First-principles data

Mg3 S2 Se1(010) surface [Immm], 13.2 Å thick by TASK => valence band maximum below the vacuum level 5.2 eV
As3 Ba2 Ca2 F5 Zn3(107) surface [P4/nmm] by r2SCAN => valence band maximum below the vacuum level 3.4 eV
barium nickel rhodium oxide (Ba₂NiRhO₆) [Fm3̄m], (111) face, top layer a half-occupied layer of Ni, then BaO₃, from the bulk band edges by HSE06 => valence band maximum below the vacuum level 5.4 eV
spinel Y₂CdS₄(111) surface [Fd3̄m], top layer a half-occupied layer of Y, then Cd, from the bulk band edges by r²SCAN+rVV10 => valence band maximum below the vacuum level 5.0 eV
Cd2TeSe [P3m1], (10-12) surface, ending in half a plane of Cd over Se, from the bulk band edges by HSE06 => valence band maximum below the vacuum level 6.0 eV
H3 O9 P3 Sc2(112̄2) surface [P6₃/m], top layer H (out of H₂O₂), then O, O (out of PO), HO (out of HPO), Sc₂PO, O, P (out of HPO), P (out of PO), HO₂ (out of H₂O₂) and 2 O, from the bulk band edges by HSE06 => valence band maximum below the vacuum level 8.2 eV
Ag1 Ni1 O8 S2(001) surface [P1̄], top layer a half-occupied layer of Ag, then O, from the bulk band edges by r2SCAN => valence band maximum below the vacuum level 6.4 eV
calcium zinc nitride (Ca₂ZnN₂) [I4/mmm], (001) face, top layer Ca, then N, from the bulk band edges by HSE06 => valence band maximum below the vacuum level 2.5 eV
Mo2 S4 Se2 W1(0001) surface [P3m1], top layer S, then Mo, S and S, from the bulk band edges by HSE06 => valence band maximum below the vacuum level 5.6 eV
rocksalt AgCl(311) surface [Fm3̄m], top layer a half-occupied layer of Ag, then Cl, from the bulk band edges by HSE06 => valence band maximum below the vacuum level 7.1 eV [lab value: AgCl (Fm-3m): surface ionisation energy 6 eV (photoemission threshold)]
AgC6F5 [Cmcm], (110) surface, ending in F over F, C, CF and C, from the bulk band edges by HSE06 => valence band maximum below the vacuum level 7.2 eV
Al1 Cd1 S1 Sb1(112̄0) surface [R3m] by r2SCAN => valence band maximum below the vacuum level 5.3 eV